Computed values

According to r²SCAN+rVV10, ClK5O [C2/c] has a magnetic moment of 0.00 μB per formula unit.
At the r²SCAN+rVV10 level, Al14O33Sr12 [I-4] shows a magnetic moment of 0.00 μB/formula unit.